{"compound": "LaZrIr intermetallic", "space_group": "P4/nmm", "method": "DFT (r2SCAN)", "electrons per atom (filled shells, Ir 5d)": 7.9, "band centre from the Fermi level (filled shells, Ir 5d) [eV]": -2.97}
{"compound": "Ca3PtBi2", "space_group": "Pnma", "method": "r²SCAN+rVV10", "electrons per atom (filled shells, Pt 5d)": 9.4, "band centre from the Fermi level (filled shells, Pt 5d) [eV]": -3.13, "electrons per atom (filled shells, Bi 6s)": 1.8, "band centre from the Fermi level (filled shells, Bi 6s) [eV]": -11.07, "electrons per atom (filled shells, Bi 6p)": 4.6, "band centre from the Fermi level (filled shells, Bi 6p) [eV]": -2.43}
{"compound": "RbYbP4O12", "space_group": "P2_1/c", "method": "DFT (r2SCAN)", "electrons per atom (filled shells, P 3p)": 1.1, "band centre from the valence band top (filled shells, P 3p) [eV]": -5.67, "electrons per atom (filled shells, O 2p)": 5.0, "band centre from the valence band top (filled shells, O 2p) [eV]": -2.90}
{"compound": "Sc4PdCuGa2", "space_group": "R-3m", "method": "DFT (r2SCAN)", "electrons per atom (filled shells, Ga 4s)": 1.3, "band centre from the Fermi level (filled shells, Ga 4s) [eV]": -6.58, "electrons per atom (filled shells, Ga 4p)": 2.9, "band centre from the Fermi level (filled shells, Ga 4p) [eV]": -2.23}
{"compound": "zirconium antimonide (Zr2Sb)", "space_group": "Pnma", "method": "DFT (r2SCAN)", "electrons per atom (filled shells, Zr 4d)": 3.2, "band centre from the Fermi level (filled shells, Zr 4d) [eV]": -1.54, "electrons per atom (filled shells, Sb 5s)": 1.4, "band centre from the Fermi level (filled shells, Sb 5s) [eV]": -10.12, "electrons per atom (filled shells, Sb 5p)": 3.6, "band centre from the Fermi level (filled shells, Sb 5p) [eV]": -3.54}
{"compound": "Y2Ru4Ge3P", "space_group": "P4mm", "method": "DFT (r2SCAN)", "electrons per atom (filled shells, Ge 4p)": 2.8, "band centre from the Fermi level (filled shells, Ge 4p) [eV]": -3.72, "electrons per atom (filled shells, P 3p)": 3.4, "band centre from the Fermi level (filled shells, P 3p) [eV]": -4.98}
{"compound": "SmRhGe", "space_group": "Pnma", "method": "DFT (r2SCAN)", "electrons per atom (filled shells, Sm 5d)": 2.2, "band centre from the Fermi level (filled shells, Sm 5d) [eV]": -2.45, "electrons per atom (filled shells, Rh 4d)": 8.3, "band centre from the Fermi level (filled shells, Rh 4d) [eV]": -2.63, "electrons per atom (filled shells, Ge 4s)": 1.3, "band centre from the Fermi level (filled shells, Ge 4s) [eV]": -9.09}
{"compound": "LaCo2Sn2 intermetallic", "space_group": "C2/m", "method": "DFT (r2SCAN)", "electrons per atom (filled shells, Sn 5s)": 1.4, "band centre from the Fermi level (filled shells, Sn 5s) [eV]": -7.66, "electrons per atom (filled shells, Sn 5p)": 3.0, "band centre from the Fermi level (filled shells, Sn 5p) [eV]": -2.78}
{"compound": "YRhIn4Ga intermetallic", "space_group": "P4/mmm", "method": "DFT (r2SCAN)", "electrons per atom (filled shells, Y 4d)": 2.4, "band centre from the Fermi level (filled shells, Y 4d) [eV]": -2.52, "electrons per atom (filled shells, Rh 4d)": 8.5, "band centre from the Fermi level (filled shells, Rh 4d) [eV]": -2.67, "electrons per atom (filled shells, In 5s)": 1.1, "band centre from the Fermi level (filled shells, In 5s) [eV]": -6.03}
{"compound": "cobalt zinc arsenide (CoZnAs)", "space_group": "P4/nmm", "method": "DFT (r2SCAN)", "electrons per atom (filled shells, Co 3d)": 8.0, "band centre from the Fermi level (filled shells, Co 3d) [eV]": -1.89, "electrons per atom (filled shells, Zn 3d)": 10, "band centre from the Fermi level (filled shells, Zn 3d) [eV]": -7.65, "electrons per atom (filled shells, As 4s)": 1.7, "band centre from the Fermi level (filled shells, As 4s) [eV]": -12.02}
{"compound": "CsLaCuO3", "space_group": "C2/m", "method": "r²SCAN+U", "electrons per atom (filled shells, Cu 3d)": 9.3, "band centre from the valence band top (filled shells, Cu 3d) [eV]": -3.85, "electrons per atom (filled shells, O 2p)": 5.0, "band centre from the valence band top (filled shells, O 2p) [eV]": -2.05}
{"compound": "MnPdPtZn intermetallic", "space_group": "I-4m2", "method": "DFT (r2SCAN)", "electrons per atom (filled shells, Zn 3d)": 10, "band centre from the Fermi level (filled shells, Zn 3d) [eV]": -7.59}
{"compound": "MnCo5Ga2 intermetallic", "space_group": "I4/mmm", "method": "DFT (r2SCAN)", "electrons per atom (filled shells, Ga 4p)": 2.6, "band centre from the Fermi level (filled shells, Ga 4p) [eV]": -4.36}
{"compound": "Ge3Te4", "space_group": "R-3m", "method": "r²SCAN+rVV10", "electrons per atom (filled shells, Ge 4s)": 1.7, "band centre from the Fermi level (filled shells, Ge 4s) [eV]": -7.80, "electrons per atom (filled shells, Ge 4p)": 2.4, "electrons per atom (filled shells, Te 5s)": 1.8, "band centre from the Fermi level (filled shells, Te 5s) [eV]": -11.18, "electrons per atom (filled shells, Te 5p)": 4.1}
{"compound": "Sr3Pd4Si2", "space_group": "C2/m", "method": "DFT (r2SCAN)", "electrons per atom (filled shells, Pd 4d)": 9.4, "band centre from the Fermi level (filled shells, Pd 4d) [eV]": -3.35, "electrons per atom (filled shells, Si 3p)": 3.3, "band centre from the Fermi level (filled shells, Si 3p) [eV]": -2.95}
{"compound": "Sc2AsS", "space_group": "P63/mmc", "method": "DFT (r2SCAN)", "electrons per atom (filled shells, S 3p)": 4.8, "band centre from the Fermi level (filled shells, S 3p) [eV]": -4.89}
{"compound": "potassium dysprosium vanadium oxide (K3DyV2O8)", "space_group": "P-3m1", "method": "DFT (r2SCAN)", "electrons per atom (filled shells, O 2p)": 4.9, "band centre from the valence band top (filled shells, O 2p) [eV]": -1.67}
{"compound": "MnPt6Cu intermetallic", "space_group": "Fm-3m", "method": "DFT (r2SCAN)", "electrons per atom (filled shells, Mn 3d)": 5.5, "band centre from the Fermi level (filled shells, Mn 3d) [eV]": -3.03, "electrons per atom (filled shells, Pt 5d)": 9.0, "band centre from the Fermi level (filled shells, Pt 5d) [eV]": -3.48, "electrons per atom (filled shells, Cu 3d)": 9.7, "band centre from the Fermi level (filled shells, Cu 3d) [eV]": -2.22}
{"compound": "Ca3Pt2Ga3 intermetallic", "space_group": "Cmcm", "method": "DFT (r2SCAN)", "electrons per atom (filled shells, Pt 5d)": 9.1, "band centre from the Fermi level (filled shells, Pt 5d) [eV]": -3.41, "electrons per atom (filled shells, Ga 4s)": 1.5, "band centre from the Fermi level (filled shells, Ga 4s) [eV]": -6.24, "electrons per atom (filled shells, Ga 4p)": 2.6, "band centre from the Fermi level (filled shells, Ga 4p) [eV]": -2.36}
{"compound": "Sc5Co2Bi intermetallic", "space_group": "I4/mcm", "method": "DFT (r2SCAN)", "electrons per atom (filled shells, Bi 6p)": 4.1, "band centre from the Fermi level (filled shells, Bi 6p) [eV]": -3.14}
{"compound": "CaGeF6", "space_group": "R-3", "method": "DFT (r2SCAN)", "electrons per atom (filled shells, Ge 4s)": 0.5, "band centre from the valence band top (filled shells, Ge 4s) [eV]": -6.19, "electrons per atom (filled shells, Ge 4p)": 0.7, "band centre from the valence band top (filled shells, Ge 4p) [eV]": -3.46, "electrons per atom (filled shells, F 2p)": 5.6, "band centre from the valence band top (filled shells, F 2p) [eV]": -1.30}
{"compound": "ordered TiFeIrGa0.5Al0.5", "space_group": "P-4m2", "method": "DFT (r2SCAN)", "electrons per atom (filled shells, Ga 4s)": 1.2, "band centre from the valence band top (filled shells, Ga 4s) [eV]": -8.03, "electrons per atom (filled shells, Ga 4p)": 2.6, "band centre from the valence band top (filled shells, Ga 4p) [eV]": -4.16, "electrons per atom (filled shells, Al 3p)": 2.5, "band centre from the valence band top (filled shells, Al 3p) [eV]": -4.04}
{"compound": "In4GeSb2Te", "space_group": "I-42m", "method": "r²SCAN+rVV10", "electrons per atom (filled shells, In 5s)": 1.1, "band centre from the valence band top (filled shells, In 5s) [eV]": -5.76, "electrons per atom (filled shells, In 5p)": 1.8, "electrons per atom (filled shells, Ge 4s)": 1.3, "band centre from the valence band top (filled shells, Ge 4s) [eV]": -8.37, "electrons per atom (filled shells, Ge 4p)": 3.0}
{"compound": "iron americium oxide (FeAmO3)", "space_group": "Pnma", "method": "r²SCAN+U", "electrons per atom (filled shells, Fe 3d)": 5.7, "band centre from the valence band top (filled shells, Fe 3d) [eV]": -6.88, "electrons per atom (filled shells, Am 6d)": 1.2, "band centre from the valence band top (filled shells, Am 6d) [eV]": -4.70, "electrons per atom (filled shells, Am 5f)": 6.2, "band centre from the valence band top (filled shells, Am 5f) [eV]": -0.91}